We ran r2SCAN on the (001) Au2Ni9O13 surface (space group Pm, no. 6) (slab: large) and found that its r2SCAN-calculated adsorption energy E_ads for H2O is -1.37 eV, its r2SCAN-calculated adsorption energy E_ads for NH3 is -1.53 eV and its r2SCAN adsorption energy difference (H2O minus NH3) is 0.16 eV.